Simulation summary

Calculations on HfTi2O6 (Pca21) with r2SCAN yield a cell volume V of 383.4 Å³ and a number of atoms in the cell of 36.
Calculations on La4MgRu2 (P1) with r2SCAN yield a unit cell volume (Z = 2) of 417.5 Å³.
Calculations on Mn4Ta2O9 (P-3c1) with r2SCAN yield a cell volume of 347.7 Å³ and a number of atoms in the cell of 30.
Calculations on AgInBi (F-43m) with r²SCAN+SOC yield a cell volume V (12 atoms) of 327.2 Å³ and a volume per atom of 27.26 Å³.